DFT results

Crystal  Space group  System  Theory  Remark  Result
CdSnAsP  I2₁2₁2₁  -  r2SCAN+SOC  The undoped crystal's own electrons and holes change the coefficient by 10 μV/K or more up to 10¹⁸ per cm³ at 600 K and up to 10¹⁹ at 900 K, and the second set's often at heavier doping and lower temperature too. Those values, of which some even have their sign reversed, hang on the gap, and on giving electrons and holes the same relaxation time. r2SCAN usually makes a gap too narrow. HSE06 gives these bands a gap of 0.75 eV  relaxation-time-normalized electrical conductivity of the undoped crystal parallel to the c axis at 300 K 0.00058 ×10¹⁸ per Ω m s; relaxation-time-normalized electrical conductivity of the undoped crystal parallel to the c axis at 600 K 0.072 ×10¹⁸ per Ω m s; relaxation-time-normalized electrical conductivity of the undoped crystal parallel to the c axis at 900 K 0.44 ×10¹⁸ per Ω m s
CsUNb₂O₈  P3̄m1  -  r2SCAN+U shifted to the HSE06 gap  -  n_o(589 nm) 1.80; real part of the refractive index for E ∥ c at 589 nm 1.86
RaPb₄S₅  Immm  -  r2SCAN+rVV10  -  enthalpy of formation -0.97 eV per atom
In₃Al₃P₅As  P1  Cd-for-In substitution (site 2 of 3), site fraction 1/6  DFT-PBEsol  -  energy of substitution 1.02 eV
monoclinic ZrO₂  -  N–H complex (N(O)–Hᵢ)  hybrid DFT (HSE06)  -  metastable (+1/0) charge transition level above the VBM 1.24 eV; metastable (+1/0) charge transition level below the CBM 3.97 eV; metastable (-1/-2) charge transition level above the VBM 3.68 eV; metastable (-1/-2) charge transition level below the CBM 1.52 eV
GeSc₂Te₄  I4̄m2  -  GAM  -  enthalpy of formation -0.42 eV per atom
NbW₂Co₄  I4mm  -  DFT (r2SCAN)  -  cell volume per atom 13.4 Å³/atom
HfGeTe  P4/nmm  -  r2SCAN+rVV10  -  phonon free energy F_ph(50 K) 26 meV atom⁻¹; phonon free energy F_ph(100 K) 21 meV atom⁻¹; phonon free energy F_ph(200 K) 0.0 meV atom⁻¹; phonon free energy F_ph(298 K) -33 meV atom⁻¹; phonon free energy F_ph(600 K) -177 meV atom⁻¹; phonon free energy F_ph(1000 K) -427 meV atom⁻¹
Ni₃VTe₄  P4̄3m  -  DFT (r2SCAN)  -  small-sphere absorption in water over the 400–700 nm range 20 μm²/μm³; small-sphere absorption in water over the 700–1350 nm range 6.9 μm²/μm³
Au₃SnP₇  P2₁/m  electron self-trapping  DFT (r2SCAN)  no self-trapped carrier was found  self-trapping energy E_ST 0.00 eV
LaNi₂Si  R3̄m  -  DFT (r2SCAN)  -  optical dielectric constant (real part, 633 nm) -7.1; ε″(633 nm) 16
La₂SiO₅  C2/c  Al-for-Si substitution, at the chemical potential limit most favorable to the defect  r2SCAN with HSE06 band edges  -  defect formation enthalpy with the Fermi energy at midgap 0.23 eV
MoNi₅Zn₄  P4/mmm  -  DFT (r2SCAN)  -  mean atoms-in-molecules (AIM) charge on Mo 0.50 e; mean atoms-in-molecules (AIM) charge on Ni -0.28 e; mean atoms-in-molecules (AIM) charge on Zn 0.22 e
BaCuAs  I4₁md  -  r2SCAN+rVV10  -  distance to the convex hull 42 meV atom⁻¹; cohesion energy 4.01 eV per atom; ρ 6.24 g/cm^3
ZnGa2Po4  Aem2  -  PBEsol+D3  doubtful: it includes the strain energy of another functional's geometry  energy relative to the I4̄ ordering 8.257 meV atom⁻¹
NbS₄I  C2/c  -  r2SCAN+rVV10  -  bulk modulus K 22 GPa
Zr₂Zn  Cmcm  -  DFT (r2SCAN)  -  enthalpy of formation -0.16 eV per atom
cubic YMg(100) on top of orthorhombic TiSi(110)  -  -  r2SCAN+rVV10  -  interfacial work of separation 2.65 J/m2; shortest film–substrate distance 2.74 Å; contact potential difference Φ(film) − Φ(substrate) -1.06 eV
amorphous 83SnO₂–11.1Al₂O₃–5.8Ga₂O₃ (mol%)  -  -  r2SCAN+rVV10  a learned potential made the glass  mass density 5.995 g/cm^3; modulus of elasticity 140.976 GPa; mean coordination of the cations 5.591; bond length averaged over all bonds 2.016 Å; formation energy per atom (E_form) -2.007 eV per atom
Sc₂RhAl₃  P6₃/mmc  -  DFT (r2SCAN)  -  bulk modulus K 119 GPa
MgMn₂V₂O₈  Amm2  -  r2SCAN+U  -  calculated E_g 2.36 eV
NbW3Mo2C3  P3m1  -  revTPSS  doubtful: it includes the strain energy of another functional's geometry  enthalpy of formation -0.17 eV per atom
Hf₄MoIn₃  P4/mmm  -  DFT (r2SCAN)  -  N_5d(E_F) of Hf in states/(eV·Hf atom) 0.90; N_4d(E_F) of Mo in states/(eV·Mo atom) 0.60; N_5s(E_F) of In in states/(eV·In atom) 0.042; N_5p(E_F) of In in states/(eV·In atom) 0.25
GaB₂P₃  P3m1  -  DFT (r2SCAN)  -  direction-averaged hole mass m_h (harmonic mean) 0.277 m₀
orthorhombic InVO₄(001) on top of cubic InP(110)  -  -  r2SCAN+rVV10  -  interfacial work of separation 1.30 J/m2; shortest film–substrate distance 1.60 Å; interfacial dipole energy 0.0941 eV
PtSiS  Pca2₁  -  DFT (r2SCAN)  -  static dielectric constant ε_0 17.8
KRhP  P4/nmm  -  r2SCAN+rVV10  -  enthalpy of formation -0.70 eV per atom
amorphous Si₄₂.₈₆N₅₇.₁₄  -  Zn-for-Si substitution, averaged over sites  hybrid DFT (HSE06)  this method failed its lab check in oxides; a learned potential made the glass  (-1/-2) charge transition level above the VBM 1.06 eV; (-1/-2) charge transition level below the CBM 3.15 eV
Sb(0001)/single-layer BiOI contact  -  -  r2SCAN+rVV10  -  rigid work of separation 0.212 J/m2; interface distance d 3.639 Å; WF of the contact 4.305 eV; change in E_vac after adding the 2D layer 0.197 eV
Ca₄FeAl₅Si₆O₂₄(OH)₂  Pm  -  HSE06, on the structure from r2SCAN+U, of the electrons alone, at long wavelengths  -  birefringence 0.008; optical refractive index 1.714
Ti₃ZnN  P6₃/mmc  neutral missing Ti atom, 30 atoms per supercell, pure elements as reference  DFT-PBEsol  -  E_f 3.43 eV
TiCrP  P6̄2m  -  DFT (r2SCAN)  -  small-sphere absorption in water over the 400–700 nm range 9.4 μm²/μm³; small-sphere absorption in water over the 700–1350 nm range 2.7 μm²/μm³